Computed values

1. zinc blende Ge₀.₅Si₀.₅ (space group F4̄3m, #216): HSE06 lattice thermal conductivity (LTC) along the highest-LTC direction, HSE06-BTE, 300 K 136.17 W m-1 K-1, HSE06 isotope effect P = κ_pure/κ_nat − 1 on the lattice thermal conductivity at room temperature 49.9 %
2. Hg₂AsF₆ (space group C2/m, #12): r2SCAN+rVV10 shear modulus μ 7.7 GPa, modulus of elasticity in tension 21.0 GPa, Poisson ratio 0.37, volumetric mass density 6.90 g/cm3, bulk modulus B 25.3 GPa, AU 9.5
3. FeSO₄·2H₂O (space group Pccn, #56): HSE06 calculated minimum direct energy gap 4.27 eV
4. Li2ZrF6 (space group C2/c): r²SCAN mn* at 13° to the bc-plane normal 7.6 mₑ, electron effective mass along [010] 15 mₑ, electron effective mass in a direction tilted 13 degrees from the c axis 16 mₑ
5. SbAlCl₆ (space group C2/m, #12), -0.5% (010) biaxial strain: r2SCAN50 calculated band-gap energy 7.09 eV
6. LaNiGa₁₁ (space group C2/m, #12): r²SCAN unscreened Drude plasma energy 5.47 eV, minimum principal-axis bare plasma energy ħω_p,min 4.94 eV, lowest bulk plasmon energy 13.76 eV, −Re(ε)/Im(ε) at a wavelength of 633 nm 0.71, solar absorptance of an opaque sample 23 %, daylight transmittance of a 10 nm film 11 %
7. K₂NaIrH₆ (space group Fm3̄m, #225), +1.6% (110) biaxial strain: r²SCAN minimum optical phonon frequency ω_min at the Γ point (imaginary modes negative) 115.3 cm⁻¹, mean electronic dielectric constant ε∞ 3.203, orientationally averaged refractive index in the long-wavelength limit 1.790
8. amorphous Ta2O5, B on Ta's site: HSE06 (remark: this method failed its lab check; a learned potential made the glass) standard deviation of the (0/-1) trap level above EV among sites 0.41 eV, standard deviation of the (0/-2) trap level above EV among sites 0.25 eV
9. ordered Zr₀.₅Ti₀.₅N (space group I4₁/amd, #141): r²SCAN ε′(633 nm) -8.6, imaginary part of the relative permittivity at 633 nm 2.2
10. Y8Ge5P (space group I-4): r²SCAN imaginary part of the interband dielectric function at 0.5 eV 17, imaginary part of the interband dielectric function at 0.75 eV 16, imaginary part of the interband dielectric function at 1 eV 16, imaginary part of the interband dielectric function at 1.25 eV 25, imaginary part of the interband dielectric function at 1.5 eV 22, imaginary part of the interband dielectric function at 2 eV 15
11. La₂OsAgC (space group P4/mmm, #123): r²SCAN La-site Vzz -28.6 ×10²¹ V/m², (Vxx − Vyy)/Vzz at the La site 0.36, absolute value of the nuclear quadrupole coupling constant of lanthanum 142 MHz, highest NQR transition frequency for La 30.1 MHz
12. Rb₃AcO₃ (space group Imma, #74): r2SCAN+rVV10 electron band mass 0.47 mₑ